DFT results

Crystal  Symmetry  Theory  Result
Ba2SrSO6  Fm-3m  SCAN+rVV10  volume of the unit cell 542.3 Å³; number of atoms in the cell 40
TaOs2  I41/amd  DFT-r2SCAN  unit cell volume (Z = 8) 367.0 Å³
Mg2Sc2N2SO  I4/mmm  DFT (LDA)  unit cell volume (16 atoms) 191.7 Å³
ZB InAs  -  HSE06+D3  cell volume 218.6 Å³; number of formula units Z 4; volume per atom 27.33 Å³
Pd2Cl5F3  Cm  CHGNet 0.3.0 (machine-learned potential)  volume of the unit cell (Z = 2) 423.8 Å³
W2MoS3Se3  Cm  PBE+D3(BJ)  unit-cell volume (18 atoms) 335.0 Å³; volume per atom 18.61 Å³
Ag4In4WO4(SeO4)7  Cm  DFT-r2SCAN  unit-cell volume (Z = 2) 1425 Å³
intermetallic Mg6InAl  P4/mmm  DFT-r2SCAN  volume of the conventional unit cell 171.5 Å³; number of formula units Z 1
β-cristobalite-type GeO2  I-42d  DFT-PBEsol  cell volume V 193.1 Å³; number of atoms in the cell 12
potassium thallium ruthenium fluoride K2TlRuF6  Fm-3m  MACE-MPA-0 (machine-learned potential)  cell volume V (40 atoms) 780.3 Å³
BaScPd2Ga2  P-3m1  r2SCAN+SOC  unit cell volume 132.9 Å³; number of formula units Z 1
potassium bismuth tungsten oxide KBiW2O8  I-4  MACE-MPA-0 (machine-learned potential)  volume of the unit cell 361.4 Å³; number of atoms in the cell 24; volume per atom 15.06 Å³
mercury zinc selenide Hg3Zn2Se5  R3m  DFT (LDA)  unit cell volume (hexagonal axes, 30 atoms) 765.8 Å³
Ag7AuTa4Nb4O24  I4mm  DFT-HSE06  unit cell volume (Z = 2) 996.8 Å³; volume per atom 12.46 Å³
As2O3  P42/mbc  DFT-PBE  unit-cell volume 275.8 Å³; number of formula units Z 4
In2Ga2N3As  P3m1  r2SCAN+D4  cell volume (8 atoms) 127.3 Å³
Pb  I4/mmm  rVV10  unit cell volume 64.72 Å³; number of atoms in the cell 2
PbHgSeTe  P3m1  WC  cell volume 141.5 Å³; number of formula units Z 1; volume per atom 35.37 Å³
titanium tantalum gallium carbide TiTaGaC  P-3m1  DFT-HSE06  conventional cell volume 110.5 Å³; number of formula units Z 2; volume per atom 13.81 Å³
orthorhombic LaTaO4  -  r2SCAN+SOC  unit cell volume (Z = 4) 328.2 Å³; volume per atom 13.67 Å³
AlAgF6  R-3  WC  unit-cell volume (hexagonal axes, Z = 3) 280.2 Å³; volume per atom 11.68 Å³
Sc7Cl10  C2/m  DFT-r2SCAN  volume of the unit cell (34 atoms) 835.4 Å³
Cu16Al15AsSe16S16  C2  r2SCANh  volume of the unit cell (128 atoms) 2570 Å³; volume per atom 20.08 Å³
CdHg2TeSSe  P2_1  DFT-r2SCAN  conventional cell volume (12 atoms) 359.2 Å³; volume per atom 29.93 Å³
C15 HfZn2  -  DFT-PBEsol  cell volume (24 atoms) 378.3 Å³
tin carbide SnC  R-3m  DFT (LDA)  volume of the conventional unit cell (hexagonal axes, Z = 6) 192.9 Å³
α-ThC2  -  vdW-DF3-opt2  volume of the conventional unit cell (12 atoms) 184.3 Å³; volume per atom 15.36 Å³
Cd3MgSe4  I-42m  WC  volume of the conventional unit cell 440.7 Å³; number of formula units Z 2; volume per atom 27.54 Å³
Si5GeSb8  Pm  DFT-PBEsol  unit cell volume 441.6 Å³; number of formula units Z 1
erbium gallium oxide Er3GaO  Pm-3m  PET-OMat-S (machine-learned potential)  unit cell volume 100.4 Å³; number of formula units Z 1
intermetallic PdAuSn  F-43m  GAM  conventional cell volume 276.9 Å³; number of atoms in the cell 12; volume per atom 23.07 Å³
WSiO4  Pnna  MACE-MPA-0 (machine-learned potential)  volume of the unit cell (Z = 4) 330.7 Å³